| crystal | symmetry | case | functional | V/N [Å³ per atom] |
|---|---|---|---|---|
| orthorhombic MgPt$_{2}$In | Cmcm | - | WC | 16.7 |
| orthorhombic ordered SrSn$_{0.75}$Si$_{0.25}$ | Pmm2 | -3% [001] uniaxial strain | MACE-MPA-0 (machine-learned potential) | 32.5 |
| tetragonal ordered Ba$_{0.5}$Sr$_{0.5}$MgSi | P4mm | -2.4% [100] uniaxial strain | LDA | 25.4 |
| orthorhombic Tl$_{3}$IrF$_{6}$ | Immm | - | r²SCAN | 19.7 |
| trigonal In$_{2}$Ga$_{4}$As$_{3}$Sb$_{3}$ | P3m1 | - | LDA | 26.7 |
| orthorhombic AuScGeS$_{3}$ | Cmcm | - | r²SCAN | 20.9 |
| tetragonal NiZnGa | P4$_{2}$/mmc | - | LDA | 14.1 |
| orthorhombic TiFeB$_{6}$ | Pmn2$_{1}$ | - | r²SCAN | 7.7 |
| cubic RbMg$_{4}$Mn$_{6}$O$_{15}$ | Im$\bar{3}$m | - | r2SCAN+U | 11.0 |
| orthorhombic W$_{3}$O$_{8}$ | Pbam | - | r2SCAN+U | 12.7 |
| tetragonal NbMo$_{2}$Cu | P4/mmm | - | r²SCAN | 15.2 |
| tetragonal HfNbMn$_{2}$ | I4/mmm | - | r²SCAN | 17.0 |
| trigonal MgZrPd$_{2}$Zn$_{2}$ | P$\bar{3}$m1 | - | r²SCAN | 16.6 |
| rhombohedral NpO$_{2}$F$_{2}$ (neptunyl difluoride) | R$\bar{3}$m | - | r2SCAN+rVV10 | 15.1 |
| MnAlPaO5 | C2/c | - | r2SCAN+U | 11.2 |
| orthorhombic Y$_{6}$RuAg$_{5}$ | Cmmm | - | r²SCAN | 23.1 |